First-principles data

With r2SCAN+U, we obtain for Rb3V2Cl2F5 [I4/mmm] an average partial charge on rubidium by Bader partitioning of 0.87 e, an average partial charge on vanadium by Bader partitioning of 1.60 e, an average partial charge on chlorine by Bader partitioning of -0.80 e and an average partial charge on fluorine by Bader partitioning of -0.84 e.
Calculations on Hf3ZrRh4 [R-3m] with r²SCAN yield an average partial charge on hafnium by Bader partitioning of 1.62 e, an average partial charge on zirconium by Bader partitioning of 1.51 e and an average partial charge on rhodium by Bader partitioning of -1.59 e.